First-principles data

triclinic AgInZrF8 (No. 2) was studied in r2SCAN meta-GGA, where its depth of the hole polaron level equals 2.62 eV and its self-trapping energy of the hole polaron equals 1.26 eV. rhombohedral Cd2Ga2O5 (No. 160) was studied in r2SCAN meta-GGA, where its depth of the hole polaron level equals 0.77 eV and its self-trapping energy of the hole polaron equals 0.27 eV. Within r2SCAN meta-GGA, ferroelectric orthorhombic ZrO2 is found to have a depth of the hole polaron level of 1.51 eV and a self-trapping energy of the hole polaron of 0.52 eV. GaGeO3 (P-31m) was studied in r2SCAN meta-GGA, where its depth of the hole polaron level equals 1.08 eV and its self-trapping energy of the hole polaron equals 0.25 eV.